Computed values

When tetragonal AlCo2Ga (space group No. 123) is calculated with DFT-r2SCAN, the unit cell volume is 46.00 Å³ and the number of formula units Z is 1.
We ran r2SCAN+SOC on tetragonal Mg5Y (space group No. 123) and found that its unit cell volume is 144.8 Å³ and its number of atoms in the cell is 6.
We ran PBEsol+D3(BJ) on wurtzite CdSe (space group P63mc) and found that its unit cell volume (Z = 2) is 108.7 Å³ and its volume per atom is 27.17 Å³.
We ran DFT-r2SCAN on tetragonal KNiO (space group No. 139) and found that its unit cell volume is 461.5 Å³ and its number of formula units Z is 8.
When monoclinic S2Sc6Te3 (space group No. 5) is calculated with DFT-PBEsol, the unit cell volume is 497.6 Å³ and the number of formula units Z is 2.
When cubic LiPd2Y (space group No. 225) is calculated with DFT-PBE, the unit cell volume is 295.4 Å³, the number of atoms in the cell is 16 and the volume per atom is 18.46 Å³.
When cubic GePtY (space group No. 216) is calculated with SCAN, the unit cell volume (Z = 4) is 259.4 Å³.
We ran r2SCAN+rVV10 on monoclinic Al2MgSe4 (space group No. 7) and found that its unit cell volume (14 atoms) is 352.0 Å³.
When Rb3AuGe4 (space group Pmmn) is calculated with DFT (LDA), the unit cell volume is 488.9 Å³ and the number of formula units Z is 2.
When triclinic Cu3In6SiTe13Tl (space group No. 1) is calculated with DFT-r2SCAN, the unit cell volume is 811.4 Å³, the number of formula units Z is 1 and the volume per atom is 33.81 Å³.
We ran PET-MAD-S 1.6 (machine-learned potential) on hexagonal AlN4Sc3 (space group No. 187) and found that its unit cell volume is 100.4 Å³ and its number of formula units Z is 1.
We ran DFT-r2SCAN on orthorhombic CaNi2Si4Y (space group No. 38) and found that its unit cell volume is 262.4 Å³ and its number of atoms in the cell is 16.